We ran r2SCAN with HSE06 band edges on B on Dy's site in Dy2O3 (Ia-3) (site 8a at 0 0 0) and found that its emission width at 300 K (electron capture at charge +1) is 0.63 eV.
We ran r2SCAN with HSE06 band edges on Si<sub>V</sub> in maricite-type VMgAgO<sub>4</sub> (remark: further charges may be stable) and found that its emission width at 300 K (electron capture at charge 0) is 0.55 eV.
When vanadium replacing silicon in SiP<sub>2</sub>O<sub>7</sub> (P6<sub>3</sub>/m) is calculated with r2SCAN with HSE06 band edges, the emission width at 300 K (electron capture at charge 0) is 0.81 eV.
We ran r2SCAN with HSE06 band edges on Nb<sub>Ti</sub> in TiCa<sub>2</sub>O<sub>4</sub> (Pnma) and found that its emission width at 300 K (hole capture at charge 0) is 0.77 eV.
When N<sub>O</sub> in LaSbO<sub>4</sub> (P2<sub>1</sub>/c) (Wyckoff 4e, x = 0.26, y = 0.56, z = 0.47) is calculated with r2SCAN with HSE06 band edges, the emission width at 300 K (electron capture at charge 0) is 0.68 eV.
We ran r2SCAN with HSE06 band edges on N on O's site in SnGeO4 (Cmmm) (site 4h at 0.21 0 0.5) (remark: further charges may be stable) and found that its emission width at 300 K (hole capture at charge -1) is 0.61 eV.
We ran DD-RSH-CAM on O<sub>F</sub> in rhombohedral AlF<sub>3</sub> and found that its emission width at 300 K (hole capture at charge -1) is 1.03 eV.
When Si<sub>Al</sub> in orthorhombic perovskite AlScO<sub>3</sub> is calculated with r2SCAN with HSE06 band edges (remark: further charges may be stable), the emission width at 300 K (hole capture at charge 0) is 0.63 eV.